Calculated properties

PdP2 in C2/c, S_P defect; HSE06 (remark: further charges may be stable); transition level above valence band (+1/0): 1.00 eV; transition level below conduction band (+1/0): 0.00 eV
C3HO6Tb in Pnma; r2SCAN+rVV10 shifted to the HSE06 gap; refractive index at long wavelengths: 1.71; electronic permittivity: 2.91; refractive index at 589 nm: 1.73; birefringence at long wavelengths: 0.020; birefringence at 589 nm: 0.025; Abbe number: 49
Al2Sr3As4 in C2/c; r2SCANh; electronic permittivity: 7.62; lowest optical vibration at Γ: 58 cm⁻¹; highest vibration at Γ, with the longitudinal shift: 353 cm⁻¹
MnCo5Ga2 in I4/mmm; r2SCAN; interband ε2 (3 eV): 14; interband ε2 (5 eV): 7.5
La2SrTe4 in I-42d, for T = 600 K; r2SCAN+rVV10; frequency below which heat is carried (50%): 40 cm-1; frequency below which heat is carried (90%): 107 cm-1
melt-quenched amorphous tin zinc oxide (Zn/(Sn+Zn) = 0.27); r2SCAN+rVV10 (remark: a learned potential made the glass; this method failed its lab check; its conductivities tend to be low); Allen-Feldman thermal conductivity (600 K): 0.933 W/(m K)
Zn2OS in I-42d; r2SCAN+SOC; valence spin splitting: 0.00 meV; conduction spin splitting: 0.00 meV
Al3O3N in R-3m, interstitial N; HSE06 (remark: further charges may be stable); transition level above valence band (0/-1): 3.19 eV; transition level below conduction band (0/-1): 2.67 eV; transition level above valence band (-1/-3): 3.44 eV; transition level below conduction band (-1/-3): 2.41 eV
V2HfMnO6 in P1; r2SCAN+U; other spins edge below the valence band top: 0.77 eV; other spins edge above the conduction band bottom: 1.08 eV
AuNiTi4 in P4/mmm; r2SCAN; resistivity times mean free path along worst axis: 17.6 ×10⁻¹⁶ Ω m²
CoSb2F8 in C2/m; r2SCAN+U+rVV10; calculated band gap: 3.7 eV
V3Fe2CuO12 in P-1; r2SCAN+U; energy above hull: 48 meV/atom; density: 3.71 g/cm³
GaInTeO6 in P-31c; r2SCAN; mean phonon frequency (In): 161 cm-1; mean phonon frequency (Ga): 241 cm-1; mean phonon frequency (Te): 265 cm-1; mean phonon frequency (O): 483 cm-1
La3Rh2In3 in P31m, Cd substituting for In, 1 in 9; BEEF-vdW (remark: doubtful: it includes the strain energy of another functional's geometry); substitution energy: 0.2 eV
Au6Ba2GeSb in C2/m; r2SCAN; volume: 26 Å³ per atom
C5H5AgO4 in P2_1; r2SCAN+rVV10; energy above hull: 205 meV/atom; cohesive energy: 4.86 eV/atom; density: 2.68 g/cm³